Simulation summary

At the GGA-PBEsol level, B1 PbS shows a conventional cell volume of 205.1 Å³ and a number of formula units Z of 4.
At the r²SCAN level, ScAgCuSn [F-43m] shows a volume of the unit cell (16 atoms) of 285.7 Å³ and a volume per atom of 17.86 Å³.
At the r²SCAN level, HfNi7 [Fm-3m] shows a cell volume (32 atoms) of 371.8 Å³.
At the r2SCAN+D4 level, Ga2IBr [Amm2] shows a volume of the unit cell (8 atoms) of 236.4 Å³ and a volume per atom of 29.55 Å³.